* triclinic ScSe2Br2 (space group P-1): r2SCAN+rVV10 E_form -1.3 eV atom⁻¹
* Mn12O7F17 (space group P1): r2SCAN+U E_form -2.6 eV atom⁻¹
* monoclinic Al2GaMg2 (space group P2/m): PET-MAD-S 1.6 (machine-learned potential) E_form 0.0 eV atom⁻¹
* CsSc3F10 (space group Pmma): DFT-r2SCAN E_form -4.1 eV atom⁻¹
* Sc2Cu3 (space group Cmce): DFT-r2SCAN E_form -0.2 eV atom⁻¹
* RbK4CuSb2 (space group R-3m): SevenNet-0+D3(BJ) (machine-learned potential) E_form -0.4 eV atom⁻¹
* trigonal SnVGe (space group P3_112): PET-OMat-S (machine-learned potential) E_form 0.0 eV atom⁻¹
* trigonal BiKS2 (space group P-3m1): DFT-r2SCAN E_form -0.9 eV atom⁻¹
* trigonal Ga2Ni3Fe (space group P-3m1): DFT-r2SCAN E_form -0.3 eV atom⁻¹
* Ta2Ni3Ru3 (space group Pmmm): DFT-r2SCAN E_form -0.3 eV atom⁻¹
* monoclinic TeCl4 (space group C2/c): r2SCAN+rVV10 E_form -0.8 eV atom⁻¹; vs expt.: formation enthalpy -77.4 kcal/mol (298 K)
* ScMnPt2 (space group P4/mmm): TM (remark: doubtful: it includes the strain energy of another functional's geometry) E_form -0.8 eV atom⁻¹